DFT results

Within DFT (r2SCAN), Cu1 I1 Mn1 Se1 (I2_12_12_1) is found to have a density of 5.10 g/cm³, a formation energy ΔEcp relative to the most competing phases of 90 meV atom⁻¹ and a cohesive energy (E_coh) of 3.24 eV atom⁻¹.
ordered Mg0.5Zn0.5O (P-4m2) was studied in PW91, where its hole eff. mass (directional harmonic avg.) equals 0.796 mₑ.
Cu2 I3 Rb1 (Cmcm) was studied in hybrid DFT (HSE06), where its calculated bandgap energy equals 3.50 eV.
Within DFT (r2SCAN), Al3 Li12 Sn2 Zn3 (R3m) is found to have a formation enthalpy of -0.29 eV atom⁻¹.
Within DFT (LDA), Ga2 N3 Y1 (I-4m2) is found to have an electron effective mass of 0.20 mₑ.
Li3Al3Se4S2 (Pna21) was studied in r2SCANh, where its formation enthalpy equals -1.37 eV atom⁻¹.
Mo5 Ni2 Se13 (P-6m2) was studied in DFT (r2SCAN) (remark: the magnetic order is undecided), where its maximum local magnetic moment equals 0.41 μB, its Js equals 0.03 T, its magnitude of the spin polarisation of the Fermi-level density of states equals 5 % and its energy gain of the FM state over the most stable alternative spin configuration equals 0.0 meV per magnetic atom.
CdBF4 (C2/m) was studied in DFT (r2SCAN), where its density equals 3.87 g/cm³ and its cohesive energy (E_coh) equals 4.49 eV atom⁻¹.
Within DFT (LDA), C1 Mo4 N5 Ta2 (P3m1) (+1% (0001) biaxial strain) is found to have an average DOS within approximately ±0.4 eV of the Fermi level of 0.395 states/eV per atom.
Cs2 Po1 (P4_2/mnm) was studied in hybrid DFT (HSE06), where its calculated bandgap energy equals 1.71 eV.
Cu3 Ni1 (Pm-3m) was studied in DFT (PBEsol) (remark: without LO-TO splitting), where its highest-frequency Γ mode without LO–TO splitting equals 278 1/cm.
RuTl2 (Fddd) was studied in DFT (PBEsol) (remark: without LO-TO splitting), where its highest-frequency Γ mode without LO–TO splitting equals 203 1/cm.
Within LDA (rigid bands), H|Si4|H at −2% strain with 9×10¹² electrons per cm² is found to have a band gap change due to the Stark effect of -26 meV and a capacitance equivalent thickness of 1.78 nm.
Within DFT (r2SCAN), the (10-11) surface of LaAuCd (P-62m) is found to have a surface energy per unit area of 0.99 J/m^2.
Within ΔSCF with PBEsol, Ce-doped {Y7Ca5}[Mg5Hf3](Si7Al5)O48 is found to have an optical emission energy of 2.376 eV.
rock-salt tin telluride (Fm-3m) (at 1.5 gigapascals) was studied in DFT (PBEsol), where its polycrystalline longitudinal elastic wave velocity vl equals 3.786 km s⁻¹, its polycrystalline transverse sound velocity equals 2.178 km s⁻¹ and its Debye temperature from elastic constants equals 231.4 K. Measurements on SnTe (Fm-3m) at ambient pressure find a longitudinal speed of sound of 3.23 km/s (298 K) and a transverse speed of sound of 1838 m/s. Measurements on SnTe (cubic, Fm-3m) at ambient pressure find a Debye temperature of 132 K.